First-principles data

Calculations on K2TcBr4Cl2 (space group C2/m, no. 12) with r2SCAN+SOC yield a MAE/V of 0.59 MJ/m³ and a magnetocrystalline anisotropy (MCA) of 0.95 meV per magnetic atom. With r2SCAN+rVV10, we obtain for Ba2Cu2USe5 (space group C2/m, no. 12) an energy above the convex hull of 0.0 meV/atom, an E_coh of 4.78 eV atom⁻¹, a mass density of 6.66 g/cm3 and a spin-orbit-corrected formation energy per atom of -1.557 eV atom⁻¹. Calculations on NaTm(SO4)2 (space group P21/m) with r²SCAN yield a pressure coefficient of the highest-frequency mode of 7.8 cm-1/GPa, a mode gamma of the highest-energy phonon of 0.22, a minimum Grüneisen coefficient of vibrational modes with wavenumbers of at least 50 cm-1 of -2.1 and a bulk modulus B of 36 GPa. Calculations on Ga4Sb3As (space group I-42m) with r2SCAN+SOC (remark: The undoped crystal's own electrons and holes change the coefficient by 10 μV/K or more up to 10¹⁸ per cm³ at 600 K and up to 10¹⁹ at 900 K, and the second set's often at heavier doping and lower temperature too. Those values, of which some even have their sign reversed, hang on the gap, and on giving electrons and holes the same relaxation time. r2SCAN usually makes a gap too narrow. HSE06 gives these bands a gap of 0.73 eV) yield an intrinsic S at 300 K of -417 μV K⁻¹, an intrinsic S at 600 K of -207 μV K⁻¹ and an intrinsic S at 900 K of -151 μV K⁻¹. Calculations on Fe replacing Mn (Fe_Mn) in SrCaMnSe3 (space group Cmcm, no. 63) (1 in 6) with r²SCAN (remark: not the ground state) yield a lattice parameter a of 4.193 Å, a b-axis lattice constant of 13.75 Å, a unit cell dimension c of 11.13 Å, an average nearest-neighbor distance at the 4-coordinate dopant site of 2.485 Å and a ΔV_atom/V_atom of -0.472 %. With r2SCAN+U, we obtain for MnFeCrO4 (space group P4122, no. 91) an average Bader charge of Mn of 1.52 e, an average Bader charge of Fe of 1.88 e, an average Bader charge of Cr of 1.86 e and an average Bader charge of O of -1.31 e. With r2SCAN with HSE06 band edges, we obtain for Ni on Cu's site in CuAlCl4 (space group P-42c) a zero-phonon line energy E_ZPL for capture of an electron by the defect with charge +1 of 3.21 eV, a relaxation energy for electron capture in charge state +1 of 0.31 eV, a mean energy of the phonons coupled to electron capture by a center of charge +1 of 46 meV, a S (Huang–Rhys, lower bound) for e⁻ capture at q = +1 of 6.6, a classical electron capture barrier ΔEb (initial charge +1) of 6.93 eV and a luminescence peak if a centre of charge +1 captures an electron radiatively of 2.91 eV. With r2SCAN+rVV10, we obtain for ordered Ga0.25Al0.75Sb (space group I-42m, no. 121) a mass density of 4.56 g/cm3, a decomposition energy ΔEd (compound minus competing phases) of 2 meV/atom and an E_coh of 3.41 eV atom⁻¹. With r²SCAN, we obtain for V4ZnC2P (space group P-6m2) a B0 of 190 GPa. With r²SCAN, we obtain for Sr2PdZn2 (space group Amm2, no. 38) an unscreened plasma frequency of 4.37 eV, an rms band velocity at the Fermi level of 6.22 ×10⁵ m/s, a ρλ of 17.4 ×10⁻¹⁶ Ω m², a smallest intraband plasma frequency of 4.07 eV, a plasma frequency along the direction where it is highest of 4.80 eV and an electrical resistivity times electron mean free path (ρ·λ) for transport along the best axis of 15.4 ×10⁻¹⁶ Ω m². With r²SCAN, we obtain for VRu5Ga4 (space group P4/mmm, no. 123) a V/N of 13.4 Å³/atom. Calculations on Co4ZrTaSi4 (space group Cmmm, no. 65) with HSE06 yield a mean density of states in a window of roughly ±0.2 eV centred on EF of 0.290 states/eV per atom.